Simulation summary

| compound | symmetry | theory | net magnetic moment [μB/formula unit] |
|---|---|---|---|
| La3Sb2Te | Immm | r2SCAN+rVV10 | 0.00 |
| MnRbCs₂O₄ | Imm2, No. 44 | DFT-PBEsol | 2.0 |
| Al₂ZnCa₆ | Immm, No. 71 | DFT-r2SCAN | 0.12 |
| CrScC₂ | P6₃/mmc, No. 194 | DFT-PBE | 0.00 |